Computed values

cubic Hf-Zn-Ni-Al compound HfZnNiAl [F-43m] / r²SCAN / electronic MFP λ_e (T = 300 K): 4.624 nm